Computed values

- CsHO5Si2 (space group No. 62): r²SCAN pressure coefficient of the band gap dE_g/dP 117 meV/GPa, calculated V(dE_g/dV) -3.43 eV, calculated change in the smallest direct energy gap per unit volumetric strain -3.61 eV, bulk modulus B 29.2 GPa
- Ca2In2O5 (space group No. 62): r²SCAN pressure coefficient of the band gap dE_g/dP 19.6 meV/GPa, calculated V(dE_g/dV) -2.09 eV, calculated change in the smallest direct energy gap per unit volumetric strain -2.09 eV, bulk modulus B 106 GPa
- BBrEu2N2 (space group No. 166): r²SCAN pressure coefficient of the band gap dE_g/dP -1.4 meV/GPa, calculated V(dE_g/dV) 0.07 eV, calculated change in the smallest direct energy gap per unit volumetric strain 0.09 eV, volume dependence of the magnetic moment, ∂ln m/∂ln V 0.01, bulk modulus B 51.6 GPa
- TiSn6F16 (space group C2/c): r2SCAN+rVV10 pressure coefficient of the band gap dE_g/dP -167 meV/GPa, calculated V(dE_g/dV) 3.84 eV, calculated change in the smallest direct energy gap per unit volumetric strain 3.84 eV, bulk modulus B 23.0 GPa